When BaOSiSr₂ (space group #123) is calculated with r2SCAN+rVV10, the 450 nm reflectance is 36 %, the 550 nm reflectance is 36 %, the 633 nm reflectance is 35 % and the 650 nm reflectance is 35 %.
We ran r2SCAN meta-GGA on PaSc2Co2 (space group Immm) and found that its 450 nm reflectance is 51 %, its 550 nm reflectance is 60 %, its 633 nm reflectance is 56 % and its 650 nm reflectance is 56 %.
We ran r2SCAN meta-GGA on MgNiRuGa (space group Pmmm) and found that its 450 nm reflectance is 53 %, its 550 nm reflectance is 55 %, its 633 nm reflectance is 55 % and its 650 nm reflectance is 56 %.
When AuPd₂Y (space group #123) is calculated with r2SCAN meta-GGA, the 450 nm reflectance is 55 %, the 550 nm reflectance is 52 %, the 633 nm reflectance is 55 % and the 650 nm reflectance is 57 %.
We ran r2SCAN meta-GGA on Ir₃Sc (space group #139) and found that its 450 nm reflectance is 56 %, its 550 nm reflectance is 59 %, its 633 nm reflectance is 64 % and its 650 nm reflectance is 64 %.
We ran r2SCAN meta-GGA on Ga₆InZn₂ (space group #123) and found that its 450 nm reflectance is 91 %, its 550 nm reflectance is 90 %, its 633 nm reflectance is 90 % and its 650 nm reflectance is 89 %.
When Al₂Au₈Bi (space group #12) is calculated with r2SCAN meta-GGA, the 450 nm reflectance is 71 %, the 550 nm reflectance is 72 %, the 633 nm reflectance is 74 % and the 650 nm reflectance is 74 %.
When La2Ir3ZnAs4 (space group P-4m2) is calculated with r2SCAN meta-GGA, the 450 nm reflectance is 41 %, the 550 nm reflectance is 40 %, the 633 nm reflectance is 43 % and the 650 nm reflectance is 43 %.
We ran r2SCAN meta-GGA on Al₆CuRh₅ (space group #71) and found that its 450 nm reflectance is 38 %, its 550 nm reflectance is 48 %, its 633 nm reflectance is 57 % and its 650 nm reflectance is 59 %.
We ran r2SCAN+rVV10 on telluronevskite (Bi₃Se₂Te) and found that its 450 nm reflectance is 66 %, its 550 nm reflectance is 58 %, its 633 nm reflectance is 53 % and its 650 nm reflectance is 53 %.
When NaPo₂Sb (space group #15) is calculated with r2SCAN+rVV10, the 450 nm reflectance is 55 %, the 550 nm reflectance is 56 %, the 633 nm reflectance is 55 % and the 650 nm reflectance is 55 %.
When AlGaMgSc (space group #47) is calculated with r2SCAN meta-GGA, the 450 nm reflectance is 63 %, the 550 nm reflectance is 60 %, the 633 nm reflectance is 59 % and the 650 nm reflectance is 59 %.